DFT results

Task: estimate the r2SCAN+U+rVV10 result for Ca2MnGaO5 in Ima2.
Answer: net moment per formula unit 4.00 μB

Task: estimate the r2SCAN result for RbH4Cl5 in I-4.
Answer: net moment per formula unit 0.00 μB

Task: estimate the r2SCAN result for SrCaNi4F12 in C2/m, no. 12 (remark: another spin order may be lower).
Answer: net moment per formula unit 8.00 μB

Q: What does r2SCAN give for TaO2F in P3121, no. 152?
A: The net moment per formula unit is 0.00 μB.

Q: What does r2SCAN give for 2H-CuAlO2 in P63/mmc?
A: The net moment per formula unit is 0.00 μB.

Q: What does HSE06 give for MnPd2In in Fm-3m, no. 225?
A: The net moment per formula unit is 4.74 μB.

Q: What does r2SCAN give for Ca2FeN2 in Pnma, no. 62?
A: The net moment per formula unit is 0.00 μB.

Task: estimate the r2SCAN result for Sc2ZnAl3 in Fmmm, no. 69.
Answer: net moment per formula unit 0.00 μB